tetragonal Gd$_{2}$SiMoO$_{8}$ (space group No. 82)
functional: DFT-PBEsol
cell volume V (Z = 2): 283.7 Å³

antiperovskite AlTi$_{3}$N
functional: LAK
cell volume V (5 atoms): 71.57 Å³
volume per atom: 14.31 Å³

ε-Cu$_{3}$Sb
functional: DFT-r2SCAN
cell volume V: 116.8 Å³
number of atoms in the cell: 8
volume per atom: 14.60 Å³

orthorhombic ordered Cd$_{0.5}$Zn$_{0.5}$Se (space group No. 38)
functional: AM05
cell volume V: 178.7 Å³
number of atoms in the cell: 8
volume per atom: 22.34 Å³

monoclinic ZrPd$_{2}$Te$_{3}$ (space group No. 11)
functional: r2SCAN+rVV10
cell volume V (Z = 2): 308.3 Å³

GeBiSbTe4 (space group R3m)
functional: DFT (LDA)
cell volume V (hexagonal axes, 21 atoms): 638.8 Å³

orthorhombic WTa$_{2}$CN$_{2}$ (space group No. 38)
functional: DFT-PBEsol
cell volume V (Z = 2): 126.9 Å³

cubic BiRb$_{2}$Cs (space group No. 225)
functional: DFT-r2SCAN
cell volume V: 747.7 Å³
number of formula units Z: 4
volume per atom: 46.73 Å³